Calculated properties

Calculations on C2H3AgClN (P2_1/m) with rev-vdW-DF2 yield a cell volume V of 215.9 Å³, a number of formula units Z of 2 and a volume per atom of 13.49 Å³. With SevenNet-l3i5 (machine-learned potential), we obtain for Ag2CaS2 (P-3m1) a unit cell volume (Z = 1) of 105.9 Å³. With r²SCAN+rVV10, we obtain for AuCd24Hg7Te32 (P-42m) a volume of the conventional unit cell of 2205 Å³ and a number of formula units Z of 1. Calculations on BaPb2Zr3O9 (C2) with SevenNet-l3i5 (machine-learned potential) yield a cell volume (Z = 2) of 460.8 Å³.